First-principles data

PtPdAgB (R3m, No. 160), (11-20) surface, 7.7-Å-thick slab by HSE06 hybrid DFT → electron work function 4.8 eV